First-principles data

Calculations on monoclinic Sc3Al2InN6 (Cm) with vdW-DF2 yield a volume of the conventional unit cell (24 atoms) of 277.5 Å³ and a volume per atom of 11.56 Å³.
With PBE, we obtain for tetragonal TiAgIr2 (P4/mmm) a conventional cell volume (Z = 1) of 60.61 Å³ and a volume per atom of 15.15 Å³.
Calculations on tetragonal YCrFeSi2 (I-4m2) with r2SCAN yield a unit cell volume (10 atoms) of 158.6 Å³ and a volume per atom of 15.86 Å³.
Calculations on ScTiCu4ZnGa (P4/mmm) with r2SCAN yield a unit cell volume of 109.9 Å³ and a number of atoms in the cell of 8.
With r2SCAN, we obtain for cubic VPtAl (F-43m) a unit-cell volume (Z = 4) of 200.6 Å³.
With r2SCAN, we obtain for hexagonal BaAlGe (P-6m2) a volume of the conventional unit cell (Z = 1) of 85.46 Å³.
With r2SCAN, we obtain for monoclinic WMoTe4 (Cm) a unit-cell volume of 1311 Å³ and a number of formula units Z of 8.
Calculations on rhombohedral Ba2RaAl3Si3H3 (R3) with r2SCAN yield a unit-cell volume (hexagonal axes, 36 atoms) of 779.1 Å³.